Computed values

BiInF6 (space group R-3); G0W0@r2SCAN (with r2SCAN's spin-orbit coupling added); calculated lowest direct G₀W₀ quasiparticle gap including SOC 7.33 eV; lowest direct bandgap relative to the fundamental bandgap (one-shot GW with spin-orbit interaction) 0.38 eV